Simulation summary

The point defect Mg_Y in Y2ZnSe4 (Fd-3m) (growth conditions most conducive to defect formation) was studied in r2SCAN+rVV10 with HSE06 band edges (remark: further charges may be stable), where its formation energy ΔE_f with the Fermi level at the center of the bandgap equals 0.84 eV.

The point defect O_i in Ba8Al10O5(BO3)12 (P-1) (growth conditions most conducive to defect formation) was studied in r2SCAN with HSE06 band edges, where its formation energy ΔE_f with the Fermi level at the center of the bandgap equals 1.85 eV.